- RbNiCl3 (rubidium nickel chloride) (P63/mmc, no. 194): DFT (PBE) volume of the unit cell (Z = 2) 260.7 Å³, volume per atom 26.07 Å³
- V3MoO6 (R3, no. 146): PET-OMat-S (machine-learned potential) unit cell volume (hexagonal axes) 335.6 Å³, number of formula units Z 3, volume per atom 11.19 Å³
- Mg6GaSn (Amm2): DFT (r2SCAN) conventional cell volume 345.9 Å³, number of formula units Z 2
- Ag2CuAl (P4/mmm, no. 123): EAM (force field) (remark: doubtful: it relaxed to a cell whose proportions differ from the given one's by over 8%) volume of the unit cell (4 atoms) 63.19 Å³
- TlCuOsO5 (C2/c, no. 15): DFT (r2SCAN) volume of the unit cell (Z = 4) 432.0 Å³, volume per atom 13.50 Å³
- TlBaLaCl6 (P-6): r2SCAN+rVV10 volume of the conventional unit cell 243.4 Å³, number of atoms in the cell 9
- Cu5Si (pentacopper silicide) (Cm, no. 8): DFT (r2SCAN) conventional cell volume 139.1 Å³, number of atoms in the cell 12, volume per atom 11.59 Å³
- Ge2SiC (Cm, no. 8): DFT (PBEsol) conventional cell volume 254.9 Å³, number of formula units Z 4, volume per atom 15.93 Å³